Calculations on CsCuS [Pnma] with r2SCAN+rVV10 yield a minimum copper–sulfur bond distance d_min of 2.14 Å and a minimum cesium–sulfur bond distance d_min of 3.48 Å.
With r²SCAN, we obtain for Sc8CuIn3 [P63mc] a minimum scandium–copper bond distance d_min of 2.60 Å, a minimum scandium–indium bond distance d_min of 2.92 Å and a shortest Sc–Sc bond length of 3.13 Å.
With r²SCAN, we obtain for LaYC₄ [C2/m] a shortest C–C bond length of 1.29 Å, a minimum yttrium–carbon bond distance d_min of 2.46 Å and a minimum lanthanum–carbon bond distance d_min of 2.63 Å.
Calculations on C₁₉H₁₄O₂ [P1̄] with r2SCAN+rVV10 yield a minimum hydrogen–oxygen bond distance d_min of 0.97 Å, a minimum carbon–hydrogen bond distance d_min of 1.08 Å, a minimum carbon–oxygen bond distance d_min of 1.37 Å and a shortest C–C bond length of 1.38 Å.
With r2SCAN+rVV10, we obtain for C₁₂H₈N₄S [C2/c] a minimum carbon–hydrogen bond distance d_min of 1.08 Å, a minimum carbon–nitrogen bond distance d_min of 1.31 Å, a shortest C–C bond length of 1.38 Å and a minimum carbon–sulfur bond distance d_min of 1.73 Å.
With r²SCAN, we obtain for CaNi2Pt3 [P6/mmm] a minimum nickel–platinum bond distance d_min of 2.53 Å and a minimum calcium–nickel bond distance d_min of 3.07 Å.
Calculations on Gd3CoAl3Ge2 [P-62m] with r²SCAN yield a minimum cobalt–aluminum bond distance d_min of 2.63 Å, a minimum aluminum–germanium bond distance d_min of 2.77 Å and a minimum gadolinium–cobalt bond distance d_min of 2.79 Å.
Calculations on In₂Se₃ [P3̄m1] with r2SCAN+rVV10 yield a minimum indium–selenium bond distance d_min of 2.64 Å.
Calculations on CuHg₂InSe₄ [Cm] with r2SCAN+rVV10 yield a minimum copper–selenium bond distance d_min of 2.41 Å, a minimum mercury–selenium bond distance d_min of 2.59 Å and a minimum indium–selenium bond distance d_min of 2.59 Å.
With r²SCAN, we obtain for MnNi₂Pt [P4/mmm] a minimum manganese–nickel bond distance d_min of 2.61 Å and a minimum nickel–platinum bond distance d_min of 2.61 Å.
With r²SCAN, we obtain for MgCrRh₆ [P4/mmm] a minimum chromium–rhodium bond distance d_min of 2.65 Å, a shortest Rh–Rh bond length of 2.65 Å and a minimum magnesium–rhodium bond distance d_min of 2.69 Å.
With r²SCAN, we obtain for TaRhGe [F4̄3m] a minimum rhodium–germanium bond distance d_min of 2.57 Å and a minimum tantalum–rhodium bond distance d_min of 2.57 Å.
Calculations on Sc2PdPtGa4 [Amm2] with r²SCAN yield a minimum palladium–gallium bond distance d_min of 2.55 Å, a minimum platinum–gallium bond distance d_min of 2.56 Å, a minimum scandium–palladium bond distance d_min of 2.80 Å and a minimum scandium–platinum bond distance d_min of 2.80 Å.
Calculations on GaTa(PO₄)₂(SO₄) [Cc] with r²SCAN yield a minimum sulfur–oxygen bond distance d_min of 1.44 Å, a minimum phosphorus–oxygen bond distance d_min of 1.48 Å, a minimum tantalum–oxygen bond distance d_min of 1.89 Å and a minimum gallium–oxygen bond distance d_min of 1.90 Å.
With r2SCAN+rVV10, we obtain for Cd₂TeSe [P4̄m2] a minimum cadmium–selenium bond distance d_min of 2.67 Å and a minimum cadmium–tellurium bond distance d_min of 2.80 Å.
With r²SCAN, we obtain for YZrFe₄Si₄ [P4/mmm] a shortest Si–Si bond length of 2.31 Å, a minimum iron–silicon bond distance d_min of 2.37 Å, a minimum zirconium–silicon bond distance d_min of 2.90 Å and a minimum yttrium–silicon bond distance d_min of 2.92 Å.
Calculations on Ti₂Nb [Pmmn] with r²SCAN yield a shortest Ti–Ti bond length of 2.75 Å and a minimum titanium–niobium bond distance d_min of 2.77 Å.
Calculations on Sr₃Au₄As₂ [C2/m] with r2SCAN+rVV10 yield a minimum gold–arsenic bond distance d_min of 2.58 Å, a minimum strontium–gold bond distance d_min of 3.28 Å and a minimum strontium–arsenic bond distance d_min of 3.30 Å.
Calculations on PrOs₂Si₂ [I4/mmm] with r²SCAN yield a minimum osmium–silicon bond distance d_min of 2.39 Å and a minimum praseodymium–osmium bond distance d_min of 3.26 Å.
Calculations on CaLa8Co2 [C2/m] with r²SCAN yield a minimum lanthanum–cobalt bond distance d_min of 2.45 Å and a minimum calcium–lanthanum bond distance d_min of 3.47 Å.
With r²SCAN, we obtain for Fe₂Co₄AlSi [R3̄m] a minimum cobalt–silicon bond distance d_min of 2.39 Å, a minimum iron–cobalt bond distance d_min of 2.41 Å and a minimum cobalt–aluminum bond distance d_min of 2.45 Å.
Calculations on ZrBr₂Cl₂ [P2/c] with r2SCAN+rVV10 yield a minimum zirconium–bromine bond distance d_min of 2.48 Å and a minimum zirconium–chlorine bond distance d_min of 2.50 Å.
Calculations on Mn₂FeCo₂IrAl₂ [P4̄m2] with r²SCAN yield a minimum manganese–cobalt bond distance d_min of 2.50 Å, a minimum manganese–iron bond distance d_min of 2.50 Å, a minimum cobalt–aluminum bond distance d_min of 2.53 Å and a minimum iridium–aluminum bond distance d_min of 2.53 Å.
Calculations on RbNa₇Co₂O₆ [C2/m] with r2SCAN+U yield a minimum cobalt–oxygen bond distance d_min of 1.83 Å, a minimum sodium–oxygen bond distance d_min of 2.23 Å and a minimum rubidium–sodium bond distance d_min of 3.11 Å.